Simulation summary

- Au1 O2 Rb1 (Cmcm): revPBE conventional cell volume 395.3 Å³, number of atoms in the cell 16
- ordered Mg0.75Zn0.25O (Pm-3m): vdW-DF-cx volume of the unit cell 77.71 Å³, number of atoms in the cell 8
- NaCl-type lithium bromide: r2SCAN volume of the conventional unit cell 164.9 Å³, number of atoms in the cell 8, volume per atom 20.61 Å³
- Co3 Mn2 Ni1 Pd2 (P-4m2): r2SCAN unit cell volume 104.0 Å³, number of formula units Z 1
- Sn2Ge4SeTe5 (C2/m): SevenNet-0 (machine-learned potential) cell volume (24 atoms) 681.8 Å³
- SrNiCu4 (P-6m2): r2SCAN cell volume 91.51 Å³, number of formula units Z 1
- Al2 C2 V3 W1 (P3m1): r2SCAN unit cell volume (8 atoms) 97.44 Å³
- N5 Nb3 Ta2 (R-3m): r2SCAN unit cell volume (hexagonal axes) 320.9 Å³, number of formula units Z 3